When GeIn2S2Te2 (Imm2, No. 44) is calculated with SevenNet-l3i5 (machine-learned potential), the conventional cell volume is 425.9 Å³, the number of formula units Z is 2 and the volume per atom is 30.42 Å³.